Simulation summary

When Cu₂InO₆Ru in #15 is calculated with r²SCAN+U, the formation enthalpy is -1.09 eV atom⁻¹.
We ran PET-MAD-S 1.6 (machine-learned potential) on Cd₅SSe₅Zn in #146 and found that its formation enthalpy is -0.79 eV atom⁻¹.
We ran HSE06+D3 on ZnPo in F-43m and found that its formation enthalpy is -0.27 eV atom⁻¹.
When Mn2Pd4InSn in R-3m is calculated with r2SCAN, the formation enthalpy is -0.55 eV atom⁻¹.
When LuAl3O6 in Pna21 is calculated with r2SCAN, the formation enthalpy is -3.35 eV atom⁻¹.
When Br₂HfSe₂ in #12 is calculated with BEEF-vdW, the formation enthalpy is -1.17 eV atom⁻¹.
We ran r2SCAN on pyrochlore lutetium stannate and found that its formation enthalpy is -2.79 eV atom⁻¹.
When Hg₂P₄Sr₃ in #12 is calculated with vdW-DF3-opt2, the formation enthalpy is -0.76 eV atom⁻¹.
When platinum manganese (MnPt) in #62 is calculated with r2SCAN, the formation enthalpy is -0.64 eV atom⁻¹.
When YbCd(OH)2Br2 in P3m1 is calculated with r²SCAN+rVV10, the formation enthalpy is -1.66 eV atom⁻¹.
We ran r²SCAN+rVV10 on K2In2BiSb in P4/nmm and found that its formation enthalpy is -0.39 eV atom⁻¹.
We ran r2SCAN on Mn₃PdPt₄ in #65 and found that its formation enthalpy is -0.63 eV atom⁻¹.